Computed values

At the r2SCAN+rVV10 level, Se6Sn2Ti in C2/m, monoclinic shows a mean distance from the Ti site to its 6 nearest neighbours of 2.597 Å.